{"compound": "K3PbCe2S6", "space_group": "C2/m", "method": "r2SCAN+rVV10", "distance to the convex hull [meV per atom]": 0.0, "cohesive energy of the solid [eV/atom]": 4.53, "DOS(E_F) [per eV per atom]": 0.90, "unrenormalised electronic heat capacity coefficient [mJ/(mol K²)]": 25.3, "ρ_calc [g/cm3]": 4.02, "DFT+SOC formation energy [eV/atom]": -1.757}
{"compound": "ordered LaIn0.75Ga0.25", "space_group": "P4/mmm", "method": "DFT-r2SCAN", "distance to the convex hull [meV per atom]": 35, "cohesive energy of the solid [eV/atom]": 3.85, "DOS(E_F) [per eV per atom]": 0.42, "unrenormalised electronic heat capacity coefficient [mJ/(mol K²)]": 1.98, "ρ_calc [g/cm3]": 6.73}
{"compound": "FeNi6Cu", "space_group": "P-6m2", "method": "DFT-r2SCAN", "distance to the convex hull [meV per atom]": 54, "cohesive energy of the solid [eV/atom]": 4.57, "DOS(E_F) [per eV per atom]": 0.63, "unrenormalised electronic heat capacity coefficient [mJ/(mol K²)]": 11.92, "ρ_calc [g/cm3]": 9.06}
{"compound": "SrLaNi8B2", "space_group": "P6/mmm", "method": "DFT-r2SCAN", "distance to the convex hull [meV per atom]": 1, "cohesive energy of the solid [eV/atom]": 4.91, "DOS(E_F) [per eV per atom]": 0.31, "unrenormalised electronic heat capacity coefficient [mJ/(mol K²)]": 8.9, "ρ_calc [g/cm3]": 7.76}
{"compound": "NiCu3", "space_group": "P-6m2", "method": "DFT-r2SCAN", "distance to the convex hull [meV per atom]": 29, "cohesive energy of the solid [eV/atom]": 4.05, "DOS(E_F) [per eV per atom]": 0.45, "unrenormalised electronic heat capacity coefficient [mJ/(mol K²)]": 4.28, "ρ_calc [g/cm3]": 9.28}
{"compound": "Sc2AuS", "space_group": "Cmcm", "method": "DFT-r2SCAN", "distance to the convex hull [meV per atom]": 24, "cohesive energy of the solid [eV/atom]": 5.08, "DOS(E_F) [per eV per atom]": 0.50, "unrenormalised electronic heat capacity coefficient [mJ/(mol K²)]": 4.76, "ρ_calc [g/cm3]": 6.90, "DFT+SOC formation energy [eV/atom]": -1.492}
{"compound": "La4NiBi2", "space_group": "I4/mmm", "method": "r2SCAN+rVV10", "distance to the convex hull [meV per atom]": 68, "cohesive energy of the solid [eV/atom]": 4.64, "DOS(E_F) [per eV per atom]": 0.84, "unrenormalised electronic heat capacity coefficient [mJ/(mol K²)]": 13.79, "ρ_calc [g/cm3]": 7.52, "DFT+SOC formation energy [eV/atom]": -0.774}
{"compound": "YAgZn2", "space_group": "Fm-3m", "method": "DFT-r2SCAN", "distance to the convex hull [meV per atom]": 80, "cohesive energy of the solid [eV/atom]": 2.78, "DOS(E_F) [per eV per atom]": 0.35, "unrenormalised electronic heat capacity coefficient [mJ/(mol K²)]": 3.24, "ρ_calc [g/cm3]": 7.43}
{"compound": "Y2W2C3", "space_group": "C2/m", "method": "DFT-r2SCAN", "distance to the convex hull [meV per atom]": 37, "cohesive energy of the solid [eV/atom]": 7.11, "DOS(E_F) [per eV per atom]": 0.36, "unrenormalised electronic heat capacity coefficient [mJ/(mol K²)]": 5.95, "ρ_calc [g/cm3]": 9.28, "DFT+SOC formation energy [eV/atom]": -0.378}
{"compound": "Ba2N2I", "space_group": "C2/c", "method": "r2SCAN+rVV10", "distance to the convex hull [meV per atom]": 0.0, "cohesive energy of the solid [eV/atom]": 4.35, "DOS(E_F) [per eV per atom]": 0.34, "unrenormalised electronic heat capacity coefficient [mJ/(mol K²)]": 3.95, "ρ_calc [g/cm3]": 5.34, "DFT+SOC formation energy [eV/atom]": -1.245}
{"compound": "YbPu(BO3)2", "space_group": "R-3", "method": "r2SCAN+U", "distance to the convex hull [meV per atom]": 20, "DOS(E_F) [per eV per atom]": 0.79, "unrenormalised electronic heat capacity coefficient [mJ/(mol K²)]": 18.5, "ρ_calc [g/cm3]": 7.22, "Fermi-level DOS including spin-orbit effects [per eV per atom]": 0.86}
{"compound": "Au2SiTe3", "space_group": "Imm2", "method": "r2SCAN+rVV10", "distance to the convex hull [meV per atom]": 119, "cohesive energy of the solid [eV/atom]": 3.29, "DOS(E_F) [per eV per atom]": 0.18, "unrenormalised electronic heat capacity coefficient [mJ/(mol K²)]": 2.46, "ρ_calc [g/cm3]": 7.65, "DFT+SOC formation energy [eV/atom]": 0.048}
{"compound": "SrIr3Cu2", "space_group": "P6/mmm", "method": "DFT-r2SCAN", "distance to the convex hull [meV per atom]": 64, "cohesive energy of the solid [eV/atom]": 5.28, "DOS(E_F) [per eV per atom]": 0.67, "unrenormalised electronic heat capacity coefficient [mJ/(mol K²)]": 9.48, "ρ_calc [g/cm3]": 13.07, "DFT+SOC formation energy [eV/atom]": -0.143}
{"compound": "Y3CS2", "space_group": "C2/m", "method": "DFT-r2SCAN", "distance to the convex hull [meV per atom]": 0.0, "cohesive energy of the solid [eV/atom]": 6.14, "DOS(E_F) [per eV per atom]": 0.26, "unrenormalised electronic heat capacity coefficient [mJ/(mol K²)]": 3.66, "ρ_calc [g/cm3]": 4.81}
{"compound": "Na3CuFe3O8", "space_group": "R-3m", "method": "r2SCAN+U", "distance to the convex hull [meV per atom]": 51, "DOS(E_F) [per eV per atom]": 0.15, "unrenormalised electronic heat capacity coefficient [mJ/(mol K²)]": 5.2, "ρ_calc [g/cm3]": 4.29}
{"compound": "Sc6RuAs2", "space_group": "P-62m", "method": "DFT-r2SCAN", "distance to the convex hull [meV per atom]": 18, "cohesive energy of the solid [eV/atom]": 4.91, "DOS(E_F) [per eV per atom]": 0.69, "unrenormalised electronic heat capacity coefficient [mJ/(mol K²)]": 14.58, "ρ_calc [g/cm3]": 4.77}